1. RbCsSiTe$_3$ [P2$_1$/c]: r2SCAN+rVV10 cell volume V (24 atoms) 1016 Å³